DFT (r2SCAN) run on Ga3RhHf2 [Cm] finished: electronic DOS at the Fermi energy = 0.46 per eV per atom
DFT (r2SCAN) run on YIrSi2 [Immm] finished: electronic DOS at the Fermi energy = 0.33 per eV per atom
DFT (r2SCAN) run on Pd3Y2 [Cmce] finished: electronic DOS at the Fermi energy = 0.49 per eV per atom
r2SCAN+rVV10 run on AuAg2Br6 [P21/c] finished: electronic DOS at the Fermi energy = 0.31 per eV per atom
DFT (r2SCAN) run on Ni6Cu5Sb [P2/m] finished: electronic DOS at the Fermi energy = 0.50 per eV per atom
DFT (r2SCAN) run on RhOsEuB2 [F222] finished: electronic DOS at the Fermi energy = 0.74 per eV per atom
DFT (r2SCAN) run on ordered ScIn0.5Ga0.5 [Pmma] finished: electronic DOS at the Fermi energy = 0.41 per eV per atom
r2SCAN+rVV10 run on SrBi3 [C2/m] finished: electronic DOS at the Fermi energy = 0.24 per eV per atom
DFT (r2SCAN) run on SnNi2Mg2 [Immm] finished: electronic DOS at the Fermi energy = 0.42 per eV per atom
r2SCAN+rVV10 run on RhAuBi4 [P4/mmm] finished: electronic DOS at the Fermi energy = 0.33 per eV per atom
r2SCAN+rVV10 run on Ca2SbAs2 [P4/mbm] finished: electronic DOS at the Fermi energy = 0.27 per eV per atom
DFT (r2SCAN) run on AlNbSc2B8 [P6/mmm] finished: electronic DOS at the Fermi energy = 0.18 per eV per atom
DFT (r2SCAN) run on PbCa3 [Pm-3m] finished: electronic DOS at the Fermi energy = 0.074 per eV per atom
DFT (r2SCAN) run on IrNi3 [Imm2] finished: electronic DOS at the Fermi energy = 1.31 per eV per atom
DFT (r2SCAN) run on Cu3Ba2O6 [Fmmm] finished: electronic DOS at the Fermi energy = 0.57 per eV per atom
DFT (r2SCAN) run on Au6CuSb [P4/mmm] finished: electronic DOS at the Fermi energy = 0.31 per eV per atom
DFT (r2SCAN) run on AuCa2Si3 [Fmmm] finished: electronic DOS at the Fermi energy = 0.12 per eV per atom
DFT (r2SCAN) run on Hf2ZrCo [Pnma] finished: electronic DOS at the Fermi energy = 1.24 per eV per atom
DFT (r2SCAN) run on Y3Cu2B2N3 [I4/mmm] finished: electronic DOS at the Fermi energy = 0.25 per eV per atom
DFT (r2SCAN) run on VTi5C5 [C2/m] finished: electronic DOS at the Fermi energy = 0.37 per eV per atom
DFT (r2SCAN) run on Ga4InMg2 [P1] finished: electronic DOS at the Fermi energy = 0.29 per eV per atom
DFT (r2SCAN) run on Pt5Cu7 [C222] finished: electronic DOS at the Fermi energy = 0.33 per eV per atom
DFT (r2SCAN) run on Cr4LaN4 [I4/m] finished: electronic DOS at the Fermi energy = 0.18 per eV per atom
DFT (r2SCAN) run on Pd2Au [Immm] finished: electronic DOS at the Fermi energy = 1.10 per eV per atom
r2SCAN+rVV10 run on In2Te3 [C2/m] finished: electronic DOS at the Fermi energy = 0.14 per eV per atom
DFT (r2SCAN) run on PtSc2Y [Cmcm] finished: electronic DOS at the Fermi energy = 1.32 per eV per atom
DFT (r2SCAN) run on MgCu2In2 [Pmmn] finished: electronic DOS at the Fermi energy = 0.28 per eV per atom
DFT (r2SCAN) run on Cu9Mg2Y [P63/mmc] finished: electronic DOS at the Fermi energy = 0.39 per eV per atom
DFT (r2SCAN) run on Au10LaSr [Pmmm] finished: electronic DOS at the Fermi energy = 0.44 per eV per atom
DFT (r2SCAN) run on Pt4MnCa2Ge3 [P-4m2] finished: electronic DOS at the Fermi energy = 0.54 per eV per atom
DFT (r2SCAN) run on Ti3RhIr2 [Cmmm] finished: electronic DOS at the Fermi energy = 0.99 per eV per atom
DFT (r2SCAN) run on ordered Hf0.5Ti0.5Ta0.5Nb0.5 [P4mm] finished: electronic DOS at the Fermi energy = 1.14 per eV per atom